Calculated properties

Task: estimate the r2SCAN+rVV10 result for MgPb₂As₂ (No. 166).
Answer: density 7.46 g/cm³, energy above competing phases 46 meV/atom, cohesive energy 3.11 eV/atom and states at Fermi level 0.16 per eV per atom